{"formula": "CaPdAl", "sg": "#57", "xc": "r²SCAN", "energy above hull [meV/atom]": 0.0, "cohesive energy [eV/atom]": 4.01, "states at Fermi level [per eV per atom]": 0.37, "unenhanced Sommerfeld coefficient [mJ/(mol K²)]": 2.64, "density [g/cm³]": 4.61}
{"formula": "Hf3NbGa2", "sg": "#65", "xc": "r²SCAN", "energy above hull [meV/atom]": 79, "cohesive energy [eV/atom]": 5.59, "states at Fermi level [per eV per atom]": 0.69, "unenhanced Sommerfeld coefficient [mJ/(mol K²)]": 9.78, "density [g/cm³]": 11.35, "formation energy with spin-orbit coupling [eV/atom]": -0.396}